[r2SCAN] Pr3WO6(BO3) in P63, at 300 K: lattice thermal conductivity within one 100 nm grain (a) = 1.8 W/(m K), lattice thermal conductivity within one 100 nm grain (b) = 1.8 W/(m K), lattice thermal conductivity within one 100 nm grain (c) = 2.0 W/(m K)
[r2SCAN+U] NiTiTeO₆ in P3̄1c, at a temperature of 600 K: lattice thermal conductivity within one 100 nm grain (a) = 3.2 W/(m K), lattice thermal conductivity within one 100 nm grain (b) = 3.2 W/(m K), lattice thermal conductivity within one 100 nm grain (c) = 2.7 W/(m K)
[r2SCAN+U+rVV10] Co(SO₄)₂ in C2/m, at a temperature of 300 K: lattice thermal conductivity within one 100 nm grain (a) = 1.1 W/(m K), lattice thermal conductivity within one 100 nm grain (b) = 0.54 W/(m K)
[r2SCAN] Y3ONTe2 in Pnma, at 600 K: lattice thermal conductivity within one 100 nm grain (a) = 0.67 W/(m K), lattice thermal conductivity within one 100 nm grain (b) = 2.2 W/(m K), lattice thermal conductivity within one 100 nm grain (c) = 0.90 W/(m K)
[r2SCAN] RuSbO₄ in P2₁/c, at a temperature of 300 K: lattice thermal conductivity within one 100 nm grain (a) = 19 W/(m K), lattice thermal conductivity within one 100 nm grain (b) = 16 W/(m K), lattice thermal conductivity within one 100 nm grain (c) = 21 W/(m K)
[r2SCAN+U+rVV10] γ-FeO(OH) in Cmc2₁, at a temperature of 300 K: lattice thermal conductivity within one 100 nm grain (a) = 14 W/(m K), lattice thermal conductivity within one 100 nm grain (b) = 3.3 W/(m K), lattice thermal conductivity within one 100 nm grain (c) = 14 W/(m K)
[r2SCAN] PdAlCrO₆ in P4₂nm, at a temperature of 300 K: lattice thermal conductivity within one 100 nm grain (a) = 13 W/(m K), lattice thermal conductivity within one 100 nm grain (b) = 13 W/(m K), lattice thermal conductivity within one 100 nm grain (c) = 15 W/(m K)